Task: estimate the r²SCAN result for Y2AsTe (P63/mmc, no. 194).
Answer: bandwidth of hyperbolic dispersion 0.60 eV, chroma C* 4, CIE L* 63, CIELAB a* 1, b* color value (+ yellow, − blue) 4 and lowest of the three principal plasma energies 1.30 eV